Crystal  Symmetry  Functional  Remark  Result
RbLiC2  P4/nmm, No. 129  r2SCAN meta-GGA  -  unit cell volume 147.8 Å³; number of atoms in the cell 8; volume per atom 18.48 Å³
wurtzite SnC  P63mc  DFT (PBE)  -  unit cell volume 65.63 Å³; number of formula units Z 2
Sc2Co  I4/mcm  B3LYP  -  unit cell volume 234.1 Å³; number of atoms in the cell 12; volume per atom 19.51 Å³
HfRhNiCu  Pmmm, No. 47  DFT-LDA  -  unit cell volume (Z = 1) 52.82 Å³
Ta2VN3  R32, No. 155  LAK  -  unit cell volume (hexagonal axes) 186.7 Å³; number of atoms in the cell 18
YMnPdSi2  I-4m2, No. 119  DFT (PBEsol)  -  unit cell volume 157.2 Å³; number of atoms in the cell 10; volume per atom 15.72 Å³
Mg9V16O25  C2/m  r2SCAN+U  -  unit cell volume 981.0 Å³; number of formula units Z 2
MgBe2As2  P-3m1, No. 164  vdW-DF2  -  unit cell volume 84.86 Å³; number of atoms in the cell 5; volume per atom 16.97 Å³
GaAlSb2  P3m1  PET-OMAD-S (machine-learned potential)  -  unit cell volume 345.8 Å³; number of formula units Z 3; volume per atom 28.82 Å³
ZnGa2SiP4  I-42m, No. 121  MACE-MPA-0+D3(BJ) (machine-learned potential)  -  unit cell volume (Z = 2) 312.9 Å³
Lu3NbO7  Cmmm, No. 65  MACE-MPA-0+D3(BJ) (machine-learned potential)  -  unit cell volume 282.6 Å³; number of atoms in the cell 22
Mg3ZnO4  P2/m  r2SCAN meta-GGA  -  unit cell volume 150.4 Å³; number of formula units Z 2; volume per atom 9.403 Å³
HfNi6Zn  P-6m2, No. 187  HSE06 hybrid DFT  doubtful  unit cell volume (8 atoms) 96.84 Å³
In2TeSe  Fmmm, No. 69  r2SCAN meta-GGA  -  unit cell volume 995.8 Å³; number of formula units Z 8
Pt2Pd2Cd  Immm, No. 71  HSE06 hybrid DFT  -  unit cell volume 157.8 Å³; number of formula units Z 2
Ta3TiC2Sn2  P3m1, No. 156  TM  -  unit cell volume 121.7 Å³; number of formula units Z 1
Li2SrSe2  P-3m1  SG4  -  unit cell volume 112.7 Å³; number of atoms in the cell 5; volume per atom 22.54 Å³
TaNbPd10Ag4  Cmmm, No. 65  r2SCAN meta-GGA  -  unit cell volume 501.5 Å³; number of formula units Z 2
NbCo3  P63mc  rev-vdW-DF2  -  unit cell volume (24 atoms) 290.4 Å³
Mg4Ag4Bi3Sb  I4mm  DFT (PBEsol)  -  unit cell volume (Z = 2) 546.0 Å³
La2MgCu4Al3  P-4m2, No. 115  r2SCAN meta-GGA  -  unit cell volume 192.7 Å³; number of formula units Z 1
Nb2GaP  R-3m, No. 166  HSE12  -  unit cell volume (hexagonal axes, Z = 3) 201.6 Å³
TaMoIr2Co4  Cmmm, No. 65  SevenNet-l3i5 (machine-learned potential)  -  unit cell volume 208.0 Å³; number of formula units Z 2
ZrRuTe  F-43m, No. 216  r2SCAN+rVV10  -  unit cell volume (Z = 4) 246.8 Å³; volume per atom 20.57 Å³